Computed values

CaLaPd8B2 in P6/mmm, hexagonal | r²SCAN | cell volume 194.3 Å³ | number of atoms in the cell 12
K3GdF6 in P2_1/c, monoclinic | HSEsol | conventional cell volume (Z = 2) 372.0 Å³